First-principles data

[LDA] SbScSeTe2 (R3m), sheet, 2 layers: cleavage energy = 0.55 J/m²
[PBE+D3(BJ)] FeOCl-type hafnium nitride chloride, 2D sheet, 1L: cleavage energy = 0.25 J/m²
[PBE+D3(BJ)] 2H-vanadium disulfide (P63/mmc), 2D sheet, 1L: cleavage energy = 0.55 J/m²
[LDA] PtSnS2Se2 (Pm), 2D sheet, 1L (remark: doubtful: it includes the strain energy of another functional's geometry): cleavage energy = 0.28 J/m²
[SevenNet-0+D3(BJ) (machine-learned potential)] ordered In0.5Ga0.5S (R3m), 2D sheet, 1L: cleavage energy = 0.28 J/m²
[rev-vdW-DF2] ordered Hf0.6Zr0.4S2 (C2/m), 2D sheet, number of layers: 2: cleavage energy = 0.33 J/m²
[PBE+D3(BJ)] AlNbTe4 (P2/m), sheet, 2 layers: cleavage energy = 0.52 J/m²
[MACE-MPA-0+D3(BJ) (machine-learned potential)] MoSSe (Cm), 2D sheet, number of layers: 2: cleavage energy = 0.56 J/m²
[PBEsol] tungsten disulphide (P63/mmc), 2D sheet, number of layers: 3 (remark: doubtful: it includes the strain energy of another functional's geometry): cleavage energy = 0.03 J/m²
[rev-vdW-DF2] 1T-titanium diselenide, 2D sheet, 1L: cleavage energy = 0.38 J/m²
[MACE-MPA-0+D3(BJ) (machine-learned potential)] CdI2-type hafnium disulphide, 2D sheet, number of layers: 2: cleavage energy = 0.36 J/m²
[rev-vdW-DF2] 3R-molybdenum ditelluride (R3m), 2D sheet, number of layers: 4: cleavage energy = 0.39 J/m²
[PBE+D3(BJ)] BiTeCl (P63mc), sheet, 4 layers: cleavage energy = 0.42 J/m²
[r2SCAN+D3(BJ)] palladium thiophosphate (P-3m1), 2D sheet, 1L: cleavage energy = 0.41 J/m²
[rVV10] graphite (carbon) (P63/mmc), 2D sheet, number of layers: 3 (remark: doubtful): cleavage energy = 0.43 J/m²
[LDA] HfSSe (P3m1), 2D sheet, 1L: cleavage energy = 0.27 J/m²